Bi3SbSe3 [P21/m], 121Sb Mössbauer spectrum | r²SCAN+rVV10 | Sb isomer shift relative to InSb: -0.89 mm/s | eQV_zz(Sb): 1.28 mm/s | principal EFG component Vzz at the Sb site: -2.93 ×10²¹ V/m² | electric field gradient asymmetry η at the antimony nucleus: 0.48
monoclinic Br2LaS2Sb [P21/c, no. 14], F-on-S substitution, Wyckoff position 4e (0.16, 0.07, 0.81), at the chemical potential limit most favorable to the defect | r²SCAN+rVV10 with HSE06 band edges | formation energy at the VBM for charge state +1: -0.32 eV | formation energy at the VBM for charge state 0: 1.27 eV | formation energy at the VBM for charge state -1: 3.87 eV
orthorhombic NbNi2 [Cmcm, no. 63], under biaxial strain of +1.6% in the (001) plane, other dimensions fixed | SevenNet-0 (machine-learned potential) (remark: without LO-TO splitting) | highest phonon wavenumber at q = 0 (without LO–TO splitting): 221 cm⁻¹
monoclinic Al2InP3 [Cc, no. 9], Mg-on-In substitution | r²SCAN with HSE06 band edges | (0/−) charge transition level above the VBM: 0.07 eV | (0/−) charge transition level below the CBM: 2.25 eV
rhombohedral Bi2O6RuTi [R-3m, no. 166], under an applied pressure of 3 GPa | MACE-MPA-0+D3(BJ) (machine-learned potential) | volume: 12.5 Å3/atom
Zn(0001) on Li2O(111) (antifluorite structure) | r²SCAN+rVV10 (remark: this method failed a lab check: a work of adhesion's change between two substrates) | work of separation W_sep: 0.54 J/m2 | W_adh (upper limit 2 × metal surface energy): 0.54 J/m2 | contact angle θ: 94 °
painite (Al9BCaO18Zr) | DFT-r2SCAN | phonon cut-off frequency ν_max: 1355 cm⁻¹ | highest LO phonon frequency at Γ: 1355 cm⁻¹ | ⟨ωph⟩: 492 cm⁻¹ | TD derived from the average phonon frequency: 944 K | maximum phonon gap width Δω_max: 329 cm⁻¹ | zero-point energy: 91.5 meV per atom
tetragonal Fe2NiO4 [P4122, no. 91], temperature: 300 | r²SCAN+U (remark: without scattering by spins) | lattice thermal conductivity along the most conductive direction at 300 K (BTE, r2SCAN+U): 28.34 W m⁻¹ K⁻¹ | directionally averaged isotopically pure lattice thermal conductivity κ_lat at 300 K from the Boltzmann transport equation with r²SCAN+U: 27.22 W m⁻¹ K⁻¹ | r2SCAN+U phonon thermal conductivity in the a direction at 300 K from Boltzmann transport theory: 26.29 W m⁻¹ K⁻¹ | lattice thermal conductivity along the b axis at 300 K (BTE, r2SCAN+U): 26.29 W m⁻¹ K⁻¹ | phonon thermal conductivity in the c direction at 300 K from the BTE with r2SCAN+U force constants: 28.34 W m⁻¹ K⁻¹ [experiment: Fe2NiO4 (inverse spinel, Fd-3m): thermal conductivity = 3.8 W/(m K) (298 K, approximate value)]
trigonal Se2Te2VZr [P3m1, no. 156] | rSCAN | magnetic moment per atom: 0.20 μ_B/atom
tetragonal AlGa5 [I4/mcm, no. 140] | DFT-r2SCAN | L* value: 95 | a*: 0.00 | CIELAB b* (+ yellow, − blue): -1 | CIELAB chroma: 1
L12 Al3Sc, (111)-oriented surface | RPBE | DFT-RPBE adsorption energy E_ads of N: -0.89 eV
hexagonal O4PSm [P6422, no. 181], 600 K | DFT-r2SCAN | phonon thermal conductivity (κph): 2.3 W m⁻¹ K⁻¹ | kL (no isotope scattering): 2.4 W m⁻¹ K⁻¹ | phonon thermal conductivity κph in grains of size 100 nm: 2.0 W m⁻¹ K⁻¹ | thermal diffusivity due to phonons: 0.98 mm²/s | volumetric heat capacity at constant volume: 2.40 MJ/(m³ K) | heat-capacity-weighted relative anharmonic linewidth (% of phonon frequency): 3.7
monoclinic LaMnO6Te [C2/c, no. 15] | DFT-HSE06 | largest sphere-integrated Mn moment magnitude: 3.35 μ_B
tetragonal Cr2GaV [P42/mmc, no. 131] | DFT-r2SCAN | Ga 4p electron count per atom (filled states): 2.7 | occupied Ga 4p band centre relative to EF: -3.16 eV
monoclinic AgInSTe [Cc, no. 9], vacancy on the Ag sublattice, in the growth limit that most favours this defect | r²SCAN+rVV10 with HSE06 band edges | formation energy (EF = Eg/2): 0.39 eV
amorphous (Ga2O3)0.148(La2O3)0.142(TeO2)0.71 | r²SCAN+rVV10 (remark: a learned potential made the glass) | specific heat capacity in the harmonic approximation at 100 K: 0.187 J g⁻¹ K⁻¹ | specific heat capacity in the harmonic approximation at 150 K: 0.257 J g⁻¹ K⁻¹ | specific heat capacity in the harmonic approximation at 200 K: 0.308 J g⁻¹ K⁻¹ | specific heat capacity in the harmonic approximation at 250 K: 0.346 J g⁻¹ K⁻¹ | specific heat capacity in the harmonic approximation at 300 K: 0.374 J g⁻¹ K⁻¹ | specific heat capacity in the harmonic approximation at 400 K: 0.410 J g⁻¹ K⁻¹
monoclinic C10H12IN5O3 [P21, no. 4] | r²SCAN+rVV10 shifted to the HSE06 gap | direct-transition absorption onset at α = 1 × 10⁴ cm⁻¹: 4.33 eV | calculated blueshift of the absorption onset from the bandgap: 0.01 eV | direct-transition absorption onset at α = 10 × 10⁴ cm⁻¹: 4.34 eV | direct optical absorption coefficient α at λ = 589 nm: 0.00 per μm | photovoltaic efficiency limit of a 0.5 μm film from direct optical transitions: 0.0 %
orthorhombic CsHSn [Ama2, no. 40] | BEEF-vdW | frequency of the lowest Γ-point optical mode (negative values denote imaginary frequencies): 33.75 cm⁻¹
rhombohedral Au4CaMgSc2 [R-3m, no. 166] | DFT-r2SCAN | reflectance dip wavelength: 460 nm | reflectance at the dip minimum: 42 %
Ta3Ge [I-4], on the lattice of Ta3Si | PET-MAD-S 1.6 (machine-learned potential) | C44: 74.68 GPa | Voigt-Reuss-Hill Poisson ratio ν_VRH: 0.313 | speed of sound (longitudinal, polycrystalline): 4.503 km s⁻¹ | isotropic aggregate VS: 2.349 km s⁻¹ | θD from elastic constants: 305.7 K
monoclinic Ba3Cu2Sb4 [C2/m, no. 12] | r²SCAN+rVV10 | reflectance dip wavelength: 720 nm | reflectance at the dip minimum: 31 %
monoclinic LiO6OsSm2 [P21/c, no. 14] | DFT-r2SCAN | u_rms(Li) along a at 298 K: 0.123 Å | square root of the b-axis mean-square displacement of Li at 298 K: 0.135 Å | rms vibrational amplitude of lithium in the c direction at 298 K: 0.108 Å | u_rms(Sm) along a at 298 K: 0.076 Å | square root of the b-axis mean-square displacement of Sm at 298 K: 0.068 Å | rms vibrational amplitude of samarium in the c direction at 298 K: 0.072 Å
amorphous Hf0.54Al0.23Sr0.23O0.66N0.66 | r²SCAN+rVV10 (remark: a learned potential made the glass; this method failed its lab check; its conductivities tend to be low) | thermal conductivity at 600 K from Allen-Feldman theory: 0.753 W m⁻¹ K⁻¹
cubic Mg3O4Ti [Pm-3m, no. 221] | DFT-r2SCAN | width of the transparency window above the lowest plasmon: 4.30 eV | C* (CIE L*C*h): 31 | lightness in CIE L*a*b* colour space: 45 | redness (a*): 30 | b* component in CIE L*a*b* color space: -6 | smallest eigenvalue of the plasma frequency tensor: 0.23 eV